Computed values

Be16Si16BiAs31 in C2 / r2SCANh / unit-cell volume: 2438 Å³ / number of atoms in the cell: 128